## BAlN2 [P3m1]
GGA-PBE results
conventional cell volume: 99.69 Å³
number of atoms in the cell: 12

## WLaKH$_{9}$ [P$\bar{6}$m2]
r2SCAN meta-GGA results
unit cell volume: 141.8 Å³
number of atoms in the cell: 12

## Y$_{2}$S$_{3}$ [R$\bar{3}$c]
SCAN results
conventional cell volume (hexagonal axes): 759.6 Å³
number of atoms in the cell: 30

## Hg$_{8}$SeS$_{3}$Te$_{4}$ [P3m1]
PET-OMat-S (machine-learned potential) results
volume of the conventional unit cell: 518.1 Å³
number of formula units Z: 1
volume per atom: 32.38 Å³

## Mn$_{2}$Sr$_{5}$O$_{9}$ [C2/m]
r2SCAN+U results
volume of the conventional unit cell (32 atoms): 430.7 Å³

## Ca2CdAsBi [Cmc21]
MACE-MPA-0+D3(BJ) (machine-learned potential) results
unit-cell volume (20 atoms): 541.3 Å³

## Ba2HfZrSn4O14 [C2]
GGA-PBEsol results
cell volume: 695.2 Å³
number of formula units Z: 2

## Zn$_{4}$Pd$_{5}$Sr$_{3}$ [C2/m]
r2SCAN meta-GGA results
unit cell volume (Z = 2): 461.0 Å³

## LaIn3O6 [P21/c]
r2SCAN meta-GGA results
unit cell volume (80 atoms): 1101 Å³
volume per atom: 13.76 Å³

## rhombohedral Bi [R-3m]
GGA-PBEsol results
unit cell volume (hexagonal axes, 6 atoms): 206.6 Å³
volume per atom: 34.44 Å³

## CsNO$_{2}$ [P3$_{1}$21]
r2SCAN+rVV10 results
cell volume V: 238.9 Å³
number of formula units Z: 3

## CsHBrI [Pm]
GGA-PBEsol results
unit cell volume: 163.7 Å³
number of atoms in the cell: 4

## Li2GeSe3 [Cm]
GGA-PBEsol results
volume of the unit cell: 557.5 Å³
number of atoms in the cell: 24

## Mg$_{2}$Pt [Fm$\bar{3}$m]
GGA-PBEsol results
unit-cell volume (12 atoms): 241.0 Å³

## Pt [Fm$\bar{3}$m]
LAK results
cell volume: 64.29 Å³
number of atoms in the cell: 4

## wurtzite-derived Mg$_{2}$SbN$_{3}$
r2SCAN meta-GGA results
cell volume: 324.0 Å³
number of formula units Z: 4

## Ne [Fm$\bar{3}$m]
HSE06+D3 results
remark: doubtful: two programs disagree under rVV10
cell volume: 72.22 Å³
number of atoms in the cell: 4
volume per atom: 18.05 Å³

## La3Ti2O7 [Fmmm]
r2SCAN+U results
cell volume V: 640.8 Å³
number of formula units Z: 4

## CrB$_{2}$ [P6$_{3}$/mmc]
r2SCAN meta-GGA results
unit cell volume: 48.30 Å³
number of atoms in the cell: 6

## TiSb3P [Pm]
DFT-LDA results
volume of the unit cell (Z = 1): 113.7 Å³

## wurtzite MgSe
GGA-PBEsol results
unit cell volume (Z = 2): 104.6 Å³

## Si$_{4}$Ge$_{3}$C [P$\bar{4}$3m]
SCAN results
volume of the conventional unit cell: 144.3 Å³
number of atoms in the cell: 8

## CaAl2Si2-type Cd$_{2}$BaAs$_{2}$ [P$\bar{3}$m1]
GGA-PBE results
volume of the conventional unit cell (Z = 1): 140.8 Å³

## IrCoSr$_{2}$O$_{6}$ [P$\bar{1}$]
r2SCAN+U results
volume of the unit cell: 123.0 Å³
number of formula units Z: 1
volume per atom: 12.30 Å³